Compound	Symmetry	Theory	Result
Ce₂Ir₅B₂	R3̄m	DFT (PBE)	conventional cell volume (hexagonal axes, Z = 6) 831.6 Å³
Sr₂PdAgAl₄	Amm2	DFT (r2SCAN)	conventional cell volume 369.8 Å³; number of atoms in the cell 16
MnCo₂Ga₃	P4/mmm	DFT (r2SCAN)	conventional cell volume (6 atoms) 74.40 Å³; volume per atom 12.40 Å³
SiP	R3̄m	rev-vdW-DF2	volume of the unit cell (hexagonal axes, Z = 6) 244.6 Å³
BeTe	F-43m	DFT (PBEsol)	conventional cell volume 177.8 Å³; number of atoms in the cell 8; volume per atom 22.22 Å³
Co₂CuAgAl₄	C222	DFT-LDA	cell volume V 200.7 Å³; number of formula units Z 2
Nb₈TaW₃	C2/m	SevenNet-l3i5 (machine-learned potential)	unit cell volume (24 atoms) 429.0 Å³
BiSb	F4̄3m	PET-MAD-S 1.6 (machine-learned potential)	cell volume (8 atoms) 360.3 Å³